orthorhombic zirconium vanadium manganese germanide Zr₃V₂MnGe₃ [Pmmn] / DFT-r2SCAN / average formation energy E_f for a vacancy set 2.47 eV
ScTiSb [P4/nmm] / DFT-r2SCAN / average formation energy E_f for a vacancy set 1.84 eV
orthorhombic VMo₅ intermetallic [Cmmm] / DFT-r2SCAN / average formation energy E_f for a vacancy set 3.58 eV
orthorhombic holmium zirconium osmium silicide Ho₂ZrOs₂Si₃ [Cmcm] / DFT-r2SCAN / average formation energy E_f for a vacancy set 2.25 eV
monoclinic hafnium tantalum carbide Hf₅TaC₄ [C2/m] / DFT-r2SCAN / average formation energy E_f for a vacancy set 2.66 eV